Calculated properties

HfZrSr2O6 (space group Pmm2) was studied in GGA-PBE, where its cell volume V equals 144.8 Å³, its number of formula units Z equals 1 and its volume per atom equals 14.48 Å³. Within r2SCAN meta-GGA, Zn4TeBr6 (space group F-43m) is found to have a unit-cell volume of 1546 Å³ and a number of atoms in the cell of 44. Within LAK, InTaSe2 (space group P-6m2) is found to have a volume of the conventional unit cell of 102.2 Å³ and a number of formula units Z of 1. Within HSE06 hybrid DFT, Al5Pt2Nb (space group I4/mmm) is found to have a conventional cell volume of 244.9 Å³ and a number of atoms in the cell of 16. Within GGA-PBE, HgCd2STe2 (space group P3m1) is found to have a unit cell volume of 200.5 Å³ and a number of atoms in the cell of 6. double perovskite UZnBa2O6 was studied in HSEsol, where its unit cell volume equals 573.2 Å³, its number of formula units Z equals 4 and its volume per atom equals 14.33 Å³. Within r2SCAN+rVV10, PdCoIr2Si2 (space group P3m1) is found to have a unit cell volume (12 atoms) of 156.5 Å³. Pb3C2Ge (space group P63mc) was studied in PET-OMat-S (machine-learned potential), where its unit cell volume equals 281.8 Å³ and its number of atoms in the cell equals 12. Within GGA-PBE, SiWO4 (space group Cmmm) is found to have a cell volume V (12 atoms) of 115.6 Å³. TiAgYS4 (space group Imma) was studied in r2SCAN meta-GGA, where its cell volume V (Z = 4) equals 617.9 Å³. Within r2SCAN meta-GGA, Mn6SmGe6 (space group P6/mmm) is found to have a cell volume of 192.0 Å³, a number of atoms in the cell of 13 and a volume per atom of 14.77 Å³. Within GGA-PBEsol, Li6Cl5I (space group Cmmm) is found to have a volume of the unit cell (24 atoms) of 437.2 Å³. Within r2SCAN meta-GGA, Mg4CaGe2 (space group P42/mnm) is found to have a volume of the conventional unit cell (Z = 2) of 308.6 Å³. Ba2TiSnO6 (space group Fm-3m) was studied in GGA-PBE, where its unit cell volume equals 555.2 Å³ and its number of atoms in the cell equals 40. Within GGA-PBEsol, AlCrTaC (space group P63mc) is found to have a volume of the conventional unit cell of 100.4 Å³ and a number of formula units Z of 2. Within Stillinger-Weber (force field), HgCd2S3 (space group Cmc21) is found to have a unit-cell volume (24 atoms) of 598.4 Å³. Within r2SCAN+U, MnNi2GeO6 (space group Pna21) is found to have a unit cell volume (40 atoms) of 401.6 Å³. Within GGA-PBEsol, ScCsBr2Cl (space group P4/mmm) is found to have a volume of the conventional unit cell (5 atoms) of 145.9 Å³. Ti12Li8B32F (space group R-3m) was studied in r2SCAN meta-GGA, where its volume of the conventional unit cell (hexagonal axes) equals 1472 Å³ and its number of formula units Z equals 3. KBC (space group P63/mmc) was studied in SevenNet-l3i5 (machine-learned potential), where its unit cell volume equals 70.36 Å³, its number of atoms in the cell equals 6 and its volume per atom equals 11.73 Å³. MgBa2F6 (space group I4/mmm) was studied in r2SCAN meta-GGA, where its conventional cell volume equals 266.6 Å³ and its number of atoms in the cell equals 18. Within WC, In2YCsBr6 (space group R3) is found to have a cell volume (hexagonal axes, Z = 3) of 1171 Å³ and a volume per atom of 39.03 Å³. In4HgSb4Te (space group R3m) was studied in MACE-MPA-0 (machine-learned potential), where its volume of the unit cell (hexagonal axes, 30 atoms) equals 1091 Å³. Within r2SCAN meta-GGA, Sn4AuSb (space group Cmcm) is found to have a unit-cell volume (Z = 4) of 633.4 Å³.